Calculated properties

| formula | space group | functional | result |
|---|---|---|---|
| BaSr2CuF8 | No. 2 | r²SCAN | rms displacement at 298 K (Ba, a) 0.092 Å; rms displacement at 298 K (Ba, b) 0.097 Å; rms displacement at 298 K (Ba, c) 0.106 Å; rms displacement at 298 K (Sr, a) 0.094 Å; rms displacement at 298 K (Sr, b) 0.103 Å; rms displacement at 298 K (Sr, c) 0.095 Å |
| Ba6IrP2Br3 | No. 12 | r²SCAN+rVV10 | rms displacement at 298 K (P, a) 0.106 Å; rms displacement at 298 K (P, b) 0.106 Å; rms displacement at 298 K (P, c) 0.124 Å; rms displacement at 298 K (Br, a) 0.147 Å; rms displacement at 298 K (Br, b) 0.146 Å; rms displacement at 298 K (Br, c) 0.127 Å |
| kesterite-type copper zinc tin sulphide | - | r²SCAN | rms displacement at 298 K (S, c) 0.095 Å; rms displacement at 298 K (S, perpendicular to c) 0.094 Å |
| 1H-CaAlSi | P-6m2 | r²SCAN | rms displacement at 298 K (Ca, c) 0.094 Å; rms displacement at 298 K (Ca, perpendicular to c) 0.102 Å; rms displacement at 298 K (Al, c) 0.190 Å; rms displacement at 298 K (Al, perpendicular to c) 0.079 Å; rms displacement at 298 K (Si, c) 0.134 Å; rms displacement at 298 K (Si, perpendicular to c) 0.078 Å |
| TmBi2O4Cl | P4/mmm | r²SCAN | rms displacement at 298 K (Cl, c) 0.136 Å; rms displacement at 298 K (Cl, perpendicular to c) 0.124 Å |
| ErNiSi3 | No. 65 | r²SCAN | rms displacement at 298 K (Si, a) 0.081 Å; rms displacement at 298 K (Si, b) 0.062 Å; rms displacement at 298 K (Si, c) 0.087 Å |
| HfSnO4 | No. 65 | r²SCAN | rms displacement at 298 K (Hf, a) 0.065 Å; rms displacement at 298 K (Hf, b) 0.057 Å; rms displacement at 298 K (Hf, c) 0.049 Å; rms displacement at 298 K (Sn, a) 0.054 Å; rms displacement at 298 K (Sn, b) 0.060 Å; rms displacement at 298 K (Sn, c) 0.048 Å |
| BiNiSbO6 | No. 102 | r²SCAN+U | rms displacement at 298 K (Bi, c) 0.050 Å; rms displacement at 298 K (Bi, perpendicular to c) 0.060 Å; rms displacement at 298 K (Ni, c) 0.057 Å; rms displacement at 298 K (Ni, perpendicular to c) 0.069 Å; rms displacement at 298 K (Sb, c) 0.050 Å; rms displacement at 298 K (Sb, perpendicular to c) 0.058 Å |
| Pt5Al3 | No. 55 | r²SCAN | rms displacement at 298 K (Pt, a) 0.079 Å; rms displacement at 298 K (Pt, b) 0.079 Å; rms displacement at 298 K (Pt, c) 0.069 Å; rms displacement at 298 K (Al, a) 0.084 Å; rms displacement at 298 K (Al, b) 0.080 Å; rms displacement at 298 K (Al, c) 0.078 Å |
| Ta5Ge3 | No. 140 | r²SCAN | rms displacement at 298 K (Ta, c) 0.060 Å; rms displacement at 298 K (Ta, perpendicular to c) 0.057 Å; rms displacement at 298 K (Ge, c) 0.065 Å; rms displacement at 298 K (Ge, perpendicular to c) 0.056 Å |
| α-trizinc diphosphate | No. 15 | r²SCAN | rms displacement at 298 K (O, a) 0.113 Å; rms displacement at 298 K (O, b) 0.111 Å; rms displacement at 298 K (O, c) 0.121 Å |
| Ba2FeGe2O7 | P-421m | r²SCAN+U | rms displacement at 298 K (Ba, c) 0.095 Å; rms displacement at 298 K (Ba, perpendicular to c) 0.099 Å; rms displacement at 298 K (Fe, c) 0.117 Å; rms displacement at 298 K (Fe, perpendicular to c) 0.085 Å; rms displacement at 298 K (Ge, c) 0.078 Å; rms displacement at 298 K (Ge, perpendicular to c) 0.082 Å |
| ammonium aluminium carbonate hydroxide | No. 62 | r²SCAN+rVV10 | rms displacement at 298 K (O, a) 0.094 Å; rms displacement at 298 K (O, b) 0.140 Å; rms displacement at 298 K (O, c) 0.093 Å |
| beryllium telluride | No. 166 | r²SCAN+rVV10 | rms displacement at 298 K (Be, c) 0.156 Å; rms displacement at 298 K (Be, perpendicular to c) 0.111 Å; rms displacement at 298 K (Te, c) 0.138 Å; rms displacement at 298 K (Te, perpendicular to c) 0.098 Å |
| magnesium fluorosulfate | No. 147 | r²SCAN+rVV10 | rms displacement at 298 K (F, c) 0.127 Å; rms displacement at 298 K (F, perpendicular to c) 0.164 Å |
| barium oxide chloride | No. 186 | r²SCAN+rVV10 | rms displacement at 298 K (Ba, c) 0.129 Å; rms displacement at 298 K (Ba, perpendicular to c) 0.117 Å; rms displacement at 298 K (O, c) 0.125 Å; rms displacement at 298 K (O, perpendicular to c) 0.111 Å; rms displacement at 298 K (Cl, c) 0.152 Å; rms displacement at 298 K (Cl, perpendicular to c) 0.139 Å |